Simulation summary

r2SCAN+rVV10 run on Ca2N (R-3m) finished: unit cell volume (hexagonal axes) = 214.5 Å³, number of formula units Z = 3, volume per atom = 23.84 Å³
BEEF-vdW run on SrPd₃Cu₂ (P6/mmm, #191) finished: volume of the conventional unit cell = 111.2 Å³, number of atoms in the cell = 6
HSEsol run on NbRu₅Ge₄ (P4/mmm, #123) finished: volume of the conventional unit cell (Z = 1) = 135.3 Å³
r2SCAN+U run on Rb2AgPu3O12 (R-3m) finished: conventional cell volume (hexagonal axes, 54 atoms) = 935.8 Å³, volume per atom = 17.33 Å³